First-principles data

According to r2SCAN meta-GGA, BaSi6ON8 in Imm2 (remark: signs depend on the cell's orientation) has a linear electrooptic coefficient r23 (ionic term) of 0.65 pm/V, a linear electrooptic coefficient r42 (ionic term) of 0.59 pm/V, a linear electrooptic coefficient r33 (ionic term) of 0.96 pm/V, a linear electrooptic coefficient r51 (ionic term) of -0.39 pm/V and a linear electrooptic coefficient r13 (ionic term) of -0.09 pm/V. At the r2SCAN meta-GGA level, Sr3La(CN2)2F5 in Cm (remark: signs depend on the cell's orientation) shows a linear electrooptic coefficient r31 (ionic term) of -4.46 pm/V, a linear electrooptic coefficient r42 (ionic term) of -1.34 pm/V, a linear electrooptic coefficient r62 (ionic term) of 2.54 pm/V, a linear electrooptic coefficient r51 (ionic term) of -1.12 pm/V, a linear electrooptic coefficient r23 (ionic term) of -0.73 pm/V and a linear electrooptic coefficient r21 (ionic term) of 1.73 pm/V. According to r2SCAN meta-GGA, RuSi4P4 in P1 (remark: signs depend on the cell's orientation) has a linear electrooptic coefficient r22 (ionic term) of 0.17 pm/V, a linear electrooptic coefficient r11 (ionic term) of 0.11 pm/V, a linear electrooptic coefficient r32 (ionic term) of 0.28 pm/V, a linear electrooptic coefficient r12 (ionic term) of 0.25 pm/V, a linear electrooptic coefficient r33 (ionic term) of 0.08 pm/V and a linear electrooptic coefficient r23 (ionic term) of 0.02 pm/V. According to r2SCAN meta-GGA, NaNd3GeS7 in P63 (remark: signs depend on the cell's orientation) has a linear electrooptic coefficient r33 (ionic term) of -1.12 pm/V, a linear electrooptic coefficient r13 (ionic term) of 1.20 pm/V, a linear electrooptic coefficient r51 (ionic term) of 0.15 pm/V and a linear electrooptic coefficient r41 (ionic term) of -0.14 pm/V. At the r2SCAN meta-GGA level, Fe2Se3S in Pm (remark: signs depend on the cell's orientation) shows a linear electrooptic coefficient r11 (ionic term) of 0.45 pm/V, a linear electrooptic coefficient r21 (ionic term) of 0.47 pm/V, a linear electrooptic coefficient r31 (ionic term) of 0.30 pm/V, a linear electrooptic coefficient r13 (ionic term) of -0.32 pm/V, a linear electrooptic coefficient r23 (ionic term) of -0.27 pm/V and a linear electrooptic coefficient r62 (ionic term) of 0.18 pm/V. At the r2SCAN meta-GGA level, Li2ZnGeS4 in Pc (remark: signs depend on the cell's orientation) shows a linear electrooptic coefficient r11 (ionic term) of -0.28 pm/V, a linear electrooptic coefficient r21 (ionic term) of 0.08 pm/V, a linear electrooptic coefficient r62 (ionic term) of 0.08 pm/V, a linear electrooptic coefficient r53 (ionic term) of -0.02 pm/V, a linear electrooptic coefficient r31 (ionic term) of 0.06 pm/V and a linear electrooptic coefficient r13 (ionic term) of -0.26 pm/V.